First-principles data

Compound; Symmetry; Functional; Remark; Result
silver indium selenide (AgInSe2); R3m; PET-OMat-S (machine-learned potential); -; "volume of the conventional unit cell (hexagonal axes) 350.7 Å³; number of formula units Z 3"
C6F8O4; P-1; HSE06+D3; -; "volume of the conventional unit cell 224.3 Å³; number of atoms in the cell 18; volume per atom 12.46 Å³"
Ni3In2VO8; R-3m; PBE+U; -; "volume of the conventional unit cell (hexagonal axes, 42 atoms) 492.7 Å³; volume per atom 11.73 Å³"
SrMg2Ag3; P6/mmm; WC; -; "volume of the conventional unit cell 134.0 Å³; number of formula units Z 1"
Hf2Nb2Zn; I4/mmm; DFT (PBEsol); -; "volume of the conventional unit cell 182.6 Å³; number of atoms in the cell 10"
SnVAsO6; P312; PET-OMat-S (machine-learned potential); not the ground state; volume of the conventional unit cell (9 atoms) 98.32 Å³
Ti3CN2; P-3m1; PET-OMAD-S (machine-learned potential); -; "volume of the conventional unit cell 56.81 Å³; number of formula units Z 1"
cadmium chromate (CdCrO4); Cmcm; r2SCAN+U; -; "volume of the conventional unit cell 343.9 Å³; number of formula units Z 4"
burnsite (KCu7CdO2(SeO3)2Cl9); -; r2SCAN+U; -; volume of the conventional unit cell (56 atoms) 1044 Å³
AlAsO4; I41md; PET-OMat-S+D3(BJ) (machine-learned potential); -; "volume of the conventional unit cell 220.2 Å³; number of atoms in the cell 24; volume per atom 9.174 Å³"
V2SeS; P-6m2; r2SCAN+D3(BJ)-ATM; -; "volume of the conventional unit cell 56.70 Å³; number of formula units Z 1"
Na3AgS2; Ibam; r2SCAN+rVV10; -; "volume of the conventional unit cell 543.6 Å³; number of atoms in the cell 24"